DFT results

When orthorhombic NiAsS (nickel sulfarsenide) (Pmn21) is calculated with r2SCAN meta-GGA, the volume of the unit cell (Z = 2) is 94.02 Å³.
When tetragonal SiO2 (silicon dioxide) (I4/mmm) is calculated with DFT (PBE), the volume of the unit cell (Z = 8) is 428.2 Å³.
We ran vdW-DF3-opt2 on monoclinic AlI3 (aluminum triiodide) (P21/c) and found that its volume of the unit cell (16 atoms) is 637.0 Å³.
When tetragonal Mo3Au2 (I4/mmm) is calculated with HISS+SOC, the volume of the unit cell is 162.0 Å³ and the number of formula units Z is 2.
When orthorhombic silicon(IV) sulfide is calculated with r2SCAN+rVV10, the volume of the unit cell (Z = 4) is 291.0 Å³.
We ran DFT-LDA on tetragonal MgLaPd2Ge (I-4m2) and found that its volume of the unit cell is 193.3 Å³ and its number of atoms in the cell is 10.
When trigonal Hf2ZrCN2 (P3m1) is calculated with rev-vdW-DF2, the volume of the unit cell is 71.72 Å³, the number of formula units Z is 1 and the volume per atom is 11.95 Å³.
When orthorhombic ZrRh (Cmcm) is calculated with vdW-DF2, the volume of the unit cell (8 atoms) is 157.2 Å³.